orthorhombic Hf2TiN [Immm, No. 71]
functional: the bands' velocities (r2SCAN, with PBEsol's spin-orbit correction)
ħω_p (r2SCAN, incl. any SOC correction): 3.61 eV

Zr6PtSb2 [P-62m]
functional: the bands' velocities (r2SCAN, with PBEsol's spin-orbit correction)
ħω_p (r2SCAN, incl. any SOC correction): 3.19 eV